Computed values

crystal	symmetry	theory	energy of formation [eV/atom]
Mn5Fe3	Cmmm	r2SCAN	0.07